Computed values

optB86b-vdW gives Sc2SnSb in Cmcm a heat of formation of -0.82 eV/atom.
PBEsol+SOC gives L12 PtCu3 a phonon energy at which the cumulative resistivity at 77 K reaches 50% of its total of 13 meV.
HISS predicts that the (010) facet of Li3Tl2Br5 in C2/m (t_film = 4.2 Å) has a surface electron affinity (EA) of 2.25 eV.
r²SCAN gives Sc2GeTe in P63/mmc (+1.2% uniaxial strain along [11-20]) a mean transverse strain ε_trans of -0.316 %.
r²SCAN gives Pd7In3 in C2/m a C46 of 1.3 GPa.
HSE06 gives the (11-20) surface of BaYPd2Ga2 in P-3m1 (9.0 Å film) a calculated VBM–CBM gap of 0.00 eV.
HSE06 predicts that C24H30N4O6P2 in P-1 has a calculated smallest direct gap of 3.98 eV and a calculated E_g (with SOC) of 3.96 eV.
MS-B86bl gives the (110) surface of Pt2Pd in I4/mmm (3.9 Å film) (remark: doubtful: it includes the strain energy of another functional's geometry) a surface energy γ of 2.01 J/m².